Task: estimate the r2SCAN meta-GGA result for BiSc6O12 (space group R-3).
Answer: rms displacement at 298 K (Bi, c) 0.062 Å, rms displacement at 298 K (Bi, perpendicular to c) 0.059 Å, rms displacement at 298 K (Sc, c) 0.076 Å, rms displacement at 298 K (Sc, perpendicular to c) 0.080 Å, rms displacement at 298 K (O, c) 0.084 Å and rms displacement at 298 K (O, perpendicular to c) 0.092 Å

Task: estimate the r2SCAN+rVV10 result for K2MnTe2 (space group Ibam).
Answer: rms displacement at 298 K (K, a) 0.175 Å, rms displacement at 298 K (K, b) 0.170 Å, rms displacement at 298 K (K, c) 0.157 Å, rms displacement at 298 K (Mn, a) 0.138 Å, rms displacement at 298 K (Mn, b) 0.140 Å and rms displacement at 298 K (Mn, c) 0.131 Å

Q: What does r2SCAN+rVV10 give for C3H6LiO7P (space group P-1)?
A: The rms displacement at 298 K (O, a) is 0.153 Å, the rms displacement at 298 K (O, b) is 0.132 Å and the rms displacement at 298 K (O, c) is 0.172 Å.

Task: estimate the r2SCAN+rVV10 result for olivine-type lithium zinc iodide.
Answer: rms displacement at 298 K (I, a) 0.150 Å, rms displacement at 298 K (I, b) 0.151 Å and rms displacement at 298 K (I, c) 0.139 Å

Q: What does r2SCAN+rVV10 give for B2Ba3S6 (space group C2/c, #15)?
A: The rms displacement at 298 K (S, a) is 0.120 Å, the rms displacement at 298 K (S, b) is 0.104 Å and the rms displacement at 298 K (S, c) is 0.111 Å.

Task: estimate the r2SCAN meta-GGA result for lithium holmium tetraphosphate (LiHoP4O12) (space group C2/c, #15).
Answer: rms displacement at 298 K (P, a) 0.074 Å, rms displacement at 298 K (P, b) 0.075 Å, rms displacement at 298 K (P, c) 0.078 Å, rms displacement at 298 K (O, a) 0.100 Å, rms displacement at 298 K (O, b) 0.097 Å and rms displacement at 298 K (O, c) 0.098 Å

Task: estimate the r2SCAN+rVV10 result for AgAlIn4Se8 (space group P-42m, #111).
Answer: rms displacement at 298 K (Se, c) 0.118 Å and rms displacement at 298 K (Se, perpendicular to c) 0.127 Å

Task: estimate the r2SCAN meta-GGA result for BiGaTeO6 (space group P312).
Answer: rms displacement at 298 K (O, c) 0.087 Å and rms displacement at 298 K (O, perpendicular to c) 0.081 Å

Task: estimate the r2SCAN meta-GGA result for ordered CaZr0.5Ti0.5O3 (space group P21/c, #14).
Answer: rms displacement at 298 K (Ca, a) 0.083 Å, rms displacement at 298 K (Ca, b) 0.081 Å, rms displacement at 298 K (Ca, c) 0.087 Å, rms displacement at 298 K (Zr, a) 0.060 Å, rms displacement at 298 K (Zr, b) 0.059 Å and rms displacement at 298 K (Zr, c) 0.060 Å